Within DFT-PBEsol, YGaN₂ (No. 12) is found to have a unit cell volume of 293.5 Å³ and a number of atoms in the cell of 24.
wurtzite BN was studied in DFT-PBEsol, where its unit cell volume (Z = 2) equals 23.54 Å³.
β-HgS was studied in PET-OMat-S (machine-learned potential), where its unit cell volume (8 atoms) equals 215.8 Å³.
Sr₂CaPbS₄ (No. 10) was studied in DFT (LDA), where its unit cell volume (Z = 1) equals 199.1 Å³ and its volume per atom equals 24.88 Å³.
WAlB3 (Cm) was studied in DFT-PBEsol, where its unit cell volume equals 101.8 Å³ and its number of formula units Z equals 2.
Within rev-vdW-DF2, InGaSe2Te (Cm) is found to have a unit cell volume (10 atoms) of 279.6 Å³ and a volume per atom of 27.96 Å³.
Within DFT-PBEsol, Sc₃GaN₄ (No. 221) is found to have a unit cell volume of 86.91 Å³ and a number of formula units Z of 1.
Al₈PNAs₂Bi₂Sb₂ (No. 6) was studied in PET-OMAD-S (machine-learned potential), where its unit cell volume equals 397.9 Å³ and its number of atoms in the cell equals 16.
laitakarite (Bi₄Se₃) was studied in r2SCAN+rVV10, where its unit cell volume (hexagonal axes, Z = 3) equals 643.6 Å³.
Ca3LaGe8 (P-4m2) was studied in optB88-vdW, where its unit cell volume equals 299.9 Å³ and its number of formula units Z equals 1.
LaTlSTe (No. 160) was studied in DFT (r2SCAN), where its unit cell volume (hexagonal axes) equals 405.3 Å³, its number of formula units Z equals 3 and its volume per atom equals 33.78 Å³.
Within DFT (r2SCAN), Fe₄Ir (No. 87) is found to have a unit cell volume (10 atoms) of 124.5 Å³ and a volume per atom of 12.45 Å³.
Within DFT (r2SCAN), NbCu₂ (No. 71) is found to have a unit cell volume (6 atoms) of 82.44 Å³.
Tl₂Te₃ (No. 9) was studied in hybrid DFT (HSE06), where its unit cell volume (Z = 4) equals 730.4 Å³ and its volume per atom equals 36.52 Å³.
Nd₄C₃O₄ (No. 10) was studied in DFT (r2SCAN), where its unit cell volume equals 181.6 Å³ and its number of formula units Z equals 1.
Within DFT (r2SCAN), NaLi₃B₂F₁₀ (No. 12) is found to have a unit cell volume of 340.3 Å³ and a number of formula units Z of 2.